Computed values

1. CaRuGe [P4/nmm]: r2SCAN meta-GGA cell volume (Z = 2) 123.7 Å³
2. orthorhombic HfTiN [Pmn2_1]: DFT (PBE) conventional cell volume (6 atoms) 84.02 Å³